Computed values

r²SCAN gives Ca2InIr2Zn3 (space group Cm, #8) a bandwidth of hyperbolic dispersion of 0.00 eV and an average interband contribution to Im(ε) in the 800–2500 nm range of 37.